r2SCAN+rVV10 gives (H₃O)Ti₂O₃(HF)F₃·2H₂O (space group #4) a unit cell volume (Z = 2) of 368.4 Å³. SevenNet-l3i5+D3(BJ) (machine-learned potential) gives orthorhombic calcium fluoride a volume of the unit cell (Z = 4) of 150.1 Å³. r²SCAN predicts that LaBrClI (space group #2) has a volume of the unit cell (Z = 4) of 517.2 Å³ and a volume per atom of 32.33 Å³. GGA-PBEsol predicts that fluorite neptunium dioxide has a cell volume of 150.6 Å³, a number of atoms in the cell of 12 and a volume per atom of 12.55 Å³. GGA-PBEsol gives Zr2NbVN4 (space group P3m1) a unit cell volume (8 atoms) of 84.69 Å³. r²SCAN gives B31 manganese phosphide a unit-cell volume (8 atoms) of 98.72 Å³ and a volume per atom of 12.34 Å³. r²SCAN predicts that Zr₃ZnPtNiAl₃ (space group #174) has a unit cell volume (9 atoms) of 152.7 Å³ and a volume per atom of 16.97 Å³. vdW-DF-cx predicts that Ca10Ge16B6O51 (space group Pba2) has a volume of the unit cell (Z = 2) of 1886 Å³. PET-OMat-S (machine-learned potential) gives 3R-copper indium oxide a cell volume (hexagonal axes, Z = 3) of 170.9 Å³. PET-MAD-S 1.6 (machine-learned potential) predicts that Cu₂ZnGeSe₃Te (space group #8) has a unit cell volume of 369.8 Å³ and a number of atoms in the cell of 16. GGA-PBEsol predicts that FeCoNi4 (space group Pm) has a cell volume V of 63.14 Å³ and a number of formula units Z of 1. r²SCAN predicts that Se₆Br₂ (space group #5) has a cell volume of 536.0 Å³, a number of atoms in the cell of 16 and a volume per atom of 33.50 Å³. PET-OMat-S (machine-learned potential) predicts that Cr₂Pt₂SnSb (space group #160) (remark: not the ground state) has a cell volume V (hexagonal axes, 18 atoms) of 358.8 Å³. rev-vdW-DF2 gives L21 Ni₂NbGa a cell volume V (16 atoms) of 211.4 Å³ and a volume per atom of 13.21 Å³. GGA-PBEsol gives CsCl-type indium monotelluride a unit cell volume (2 atoms) of 54.24 Å³. EAM (force field) predicts that FeCoPtNi (space group R3m) has a volume of the conventional unit cell (hexagonal axes) of 143.3 Å³ and a number of formula units Z of 3.